## Pb<sub>4</sub>FeRuTa<sub>2</sub>O<sub>12</sub> (space group I4/mmm)
PBEsol results
cell volume V: 509.2 Å³
number of formula units Z: 2

## LiGaTiO<sub>4</sub> (lithium gallium titanium oxide) (space group Imma)
r²SCANh results
cell volume V: 275.8 Å³
number of atoms in the cell: 28
volume per atom: 9.850 Å³

## NaZr<sub>2</sub>AsTe<sub>2</sub> (space group R-3m)
PBEsol results
cell volume (hexagonal axes, 18 atoms): 440.6 Å³

## HfTi<sub>4</sub>N<sub>4</sub> (hafnium titanium nitride) (space group I4/m)
r2SCAN results
conventional cell volume (18 atoms): 197.1 Å³
volume per atom: 10.95 Å³

## AlB2-type ScB<sub>2</sub>
PET-OMAD-S (machine-learned potential) results
unit cell volume: 29.48 Å³
number of formula units Z: 1

## Al-La-Y compound Al<sub>4</sub>LaY (space group F-43m)
mBEEF results
volume of the conventional unit cell: 506.8 Å³
number of formula units Z: 4

## Sc<sub>4</sub>N<sub>3</sub> (scandium nitride) (space group Pm-3m)
r2SCAN results
cell volume (7 atoms): 91.20 Å³
volume per atom: 13.03 Å³

## Mn-Pd-Zn compound MnPd<sub>2</sub>Zn (space group I4/mmm)
r2SCAN results
unit cell volume: 115.1 Å³
number of atoms in the cell: 8
volume per atom: 14.39 Å³

## SrZn<sub>2</sub>Si<sub>2</sub> (strontium zinc silicide) (space group Imm2)
PBE results
volume of the unit cell: 195.8 Å³
number of formula units Z: 2
volume per atom: 19.58 Å³

## ZrNiGe (zirconium nickel germanide) (space group P4/nmm)
r2SCAN results
volume of the conventional unit cell: 94.69 Å³
number of atoms in the cell: 6
volume per atom: 15.78 Å³

## GaBPSb (space group I212121)
LDA results
conventional cell volume: 292.1 Å³
number of formula units Z: 4
volume per atom: 18.26 Å³

## Ni-Cu compound NiCu<sub>2</sub> (space group Fm-3m)
vdW-DF2 results
conventional cell volume (Z = 4): 176.9 Å³
volume per atom: 14.74 Å³